First-principles data

At the HSE06+SOC level, electrons in MoSeS (space group P$\bar{6}$m2) shows a thermopower S with 1e+18 carriers/cm³ at 300 K of -519 μV K⁻¹, a thermopower S with 1e+19 carriers/cm³ at 300 K of -321 μV K⁻¹, a thermopower S with 1e+20 carriers/cm³ at 300 K of -128 μV K⁻¹ and a thermopower S with 1e+21 carriers/cm³ at 300 K of -18 μV K⁻¹.
At the r²SCAN+SOC level, holes in CaAs$_3$ (space group P$\bar{1}$) (remark: The undoped crystal's own electrons and holes change the coefficient by 10 μV/K or more up to 10¹⁹ per cm³ at 300 K, up to 10²⁰ at 600 K and up to 10²⁰ at 900 K, and the second set's often at heavier doping and lower temperature too. Those values, of which some even have their sign reversed, hang on the overlap, and on giving electrons and holes the same relaxation time. r2SCAN can close a real gap) shows a thermopower S with 1e+18 carriers/cm³ at 300 K of 14 μV K⁻¹, a thermopower S with 1e+19 carriers/cm³ at 300 K of 58 μV K⁻¹, a thermopower S with 1e+20 carriers/cm³ at 300 K of 104 μV K⁻¹ and a thermopower S with 1e+21 carriers/cm³ at 300 K of 32 μV K⁻¹.